Compound & Symmetry & Method & Volume [Å³/atom] \\
\hline
SnTi$_{3}$ & I4/mmm & hybrid DFT (HSE06) & 17.8 \\
Ba$_{2}$Br$_{6}$Cd & P-31m & rev-vdW-DF2 & 38.0 \\
MgZrIrAl & F-43m & PET-MAD-S 1.6 (machine-learned potential) & 16.8 \\
Cd$_{4}$HgSe$_{6}$Zn & Cm & DFT (PBEsol) & 27.2 \\
MgSc$_{5}$Se$_{6}$ & C2/m & DFT (r2SCAN) & 20.4 \\
O$_{7}$P$_{2}$Ru & P-1 & DFT (r2SCAN) & 12.6 \\
Am$_{2}$Ge$_{2}$O$_{7}$ & Fd-3m & DFT (r2SCAN) & 11.7 \\
ZrTiSi2 & Amm2 & DFT (r2SCAN) & 16.3 \\